crystal & symmetry & theory & result \\
\hline
Ba$_2$CoTaSe$_6$ & P$\bar{3}$m1 & r²SCAN+rVV10 & cell volume V 250.6 Å³; number of atoms in the cell 10 \\
Mg3CdTe2S2 & Cmm2 & PET-MAD-S 1.6 (machine-learned potential) & cell volume V 452.2 Å³; number of formula units Z 2; volume per atom 28.26 Å³ \\
CuScSnSe$_3$ & Ama2 & r²SCAN & cell volume V 543.1 Å³; number of atoms in the cell 24 \\
Ba$_2$ScAsO$_6$ & Fm$\bar{3}$m & SOGGA & unit cell volume (40 atoms) 504.0 Å³ \\
Zr8W & I4/mmm & PBEsol & unit cell volume 381.3 Å³; number of atoms in the cell 18; volume per atom 21.19 Å³ \\
TmFe4Ge2 & Pnnm & r²SCAN & unit cell volume 206.5 Å³; number of atoms in the cell 14 \\
Tl2GeCl2F4 & C2/m & r²SCAN+rVV10 & volume of the unit cell 342.5 Å³; number of formula units Z 2; volume per atom 19.03 Å³ \\
BaEuO$_2$ & P4/mmm & MACE-MPA-0 (machine-learned potential) & unit cell volume (Z = 1) 78.17 Å³; volume per atom 19.54 Å³ \\
TlGaSeTe & P42/mcm & MACE-MPA-0 (machine-learned potential) & cell volume 489.5 Å³; number of atoms in the cell 16; volume per atom 30.59 Å³ \\
ordered ScTe$_{0.75}$Se$_{0.25}$ & Cmmm & rVV10 & unit cell volume (16 atoms) 399.5 Å³ \\
LiAg$_3$Cu$_2$P$_2$S$_8$ & C2 & PBEsol & cell volume V (Z = 2) 605.1 Å³ \\
ordered Na$_3$OBr$_{0.5}$I$_{0.5}$ & P4/mmm & PBE+D3(BJ) & unit cell volume (10 atoms) 192.6 Å³ \\